Compound; Space group; System; Method; Remark; Result; observed
Si3BP5; P1; -; r2SCAN+rVV10; -; formation energy from the elements -0.15 eV atom⁻¹; -
ZnHSe; C2/m; -; r2SCAN+rVV10; -; "EFG tensor eigenvalue V_zz for Zn 2.66 ×10²¹ V/m²; Zn-site field-gradient asymmetry parameter 0.01; size of the Zn NMR quadrupolar coupling C_Q 7.85 MHz; highest Zn NQR frequency 2.35 MHz; EFG tensor eigenvalue V_zz for H 3.23 ×10²¹ V/m²; H-site field-gradient asymmetry parameter 0.01"; -
RbPtO6I; P312; (11-20) biaxial strain, ε = +1.6%; r²SCAN; -; ε(0) 7.0; -
zinc-blende GaSb; F-43m; Sb vacancy; HSE06; "v_Sb(-1) can rearrange into a lower defect; v_Sb can rearrange into a lower defect"; "trap level E_t − E_v (-1/+1) 0.40 eV; trap depth E_c − E_t (-1/+1) 0.36 eV"; -
ordered RaZr0.75Ti0.25O3; P4/mmm; -; G₀W₀@r2SCAN; -; "p-type Fermi surface complexity factor N_v*K* from G0W0 0.9; assured p-type complexity factor calculated with G0W0 0.8; assured hole DOS mass m_dh from single-shot GW 1.82 m₀"; -
ZnIn2GeN4; Pc; -; r²SCAN; -; "calculated density 6.60 g/cc; E_hull (compound itself excluded from the hull) 16 meV/atom; E_coh 3.86 eV atom⁻¹"; -
CmPtAs; P-6m2; -; HSE06; -; theoretical band gap 0.00 eV; -
Mg2GeO4; Imma; -; r²SCAN; -; "distance to the convex hull 52 meV/atom; E_coh 5.18 eV atom⁻¹; calculated density 4.26 g/cc"; Mg2GeO4 (olivine, Pnma): density 4.018 g/cm³ (298 K)
HfPt2Se5Te; P3m1; (0001) biaxial strain, ε = -0.8%; r2SCAN+D3(BJ); -; wavenumber of the lowest-lying optical phonon at the Brillouin zone centre (negative if imaginary) 19.41 cm⁻¹; -
scandium titanium nitride (Sc4TiN5); I4/mmm; -; r²SCAN; -; highest phonon energy ħω_max 84 meV; -
gallium phosphide (GaP); -; P-on-Ga antisite defect; DD-RSH-CAM; -; "trap level E_t − E_v (+1/+2) 1.10 eV; trap depth E_c − E_t (+1/+2) 1.22 eV; trap level E_t − E_v (0/+1) 1.43 eV; trap depth E_c − E_t (0/+1) 0.89 eV; trap level E_t − E_v (-1/0) 2.02 eV; trap depth E_c − E_t (-1/0) 0.31 eV"; -
B6P; R-3m; -; r²SCAN; -; "mean Bader basin volume V_Bader of B 7.2 Å3; mean Bader basin volume V_Bader of P 17.9 Å3"; -